DFT results

According to HSE06 + spin-orbit coupling, holes in CuHg2BS4 [I-4] has a highest power factor over relaxation time (300 K) of 26 ×10¹⁰ W/(m K² s), a highest power factor over relaxation time (600 K) of 62 ×10¹⁰ W/(m K² s) and a highest power factor over relaxation time (900 K) of 81 ×10¹⁰ W/(m K² s).
According to DFT (r2SCAN), VPd$_4$Au$_3$ [I4/mmm, #139] has a volume of 15.8 Å³ per atom.
At the PET-OMat-S (machine-learned potential) level, Ir3Ge [I4/mcm] shows a bulk modulus of 274 GPa.
At the r²SCAN with HSE06 band edges level, O vacancy in LaLuO3 [Pnma] (site 4c at 0.45 0.25 0.62, in the growth that favours it most) (remark: further charges may be stable) shows a formation energy with Fermi level at valence band top (charge +2) of -6.40 eV, a formation energy with Fermi level at valence band top (charge +1) of -3.32 eV, a formation energy with Fermi level at valence band top (charge 0) of 0.78 eV, a formation energy with Fermi level at valence band top (charge -1) of 6.17 eV and a formation energy with Fermi level at valence band top (charge -2) of 11.57 eV.
At the DFT (r2SCAN) level, Zn$_2$SnS$_4$ [I-42m, #121] (remark: signs depend on the cell's orientation) shows an electrons' part of the Pockels coefficient (r63) of 2.96 pm/V and an electrons' part of the Pockels coefficient (r41) of 2.81 pm/V.
At the r²SCAN+rVV10 level, the cubic YB$_{12}$ (110)/rhombohedral ZnPdF$_6$ (01-12) interface (remark: this method failed a lab check: work of separation) shows a work of separation of 4.29 J/m².
At the DFT (r2SCAN) level, Ra2PbHfO6 [Fm-3m] shows a volume of 15.6 Å³ per atom.
According to r²SCAN+U, K$_2$NaCrO$_4$ [I-4, #82] has a bulk modulus of 41 GPa.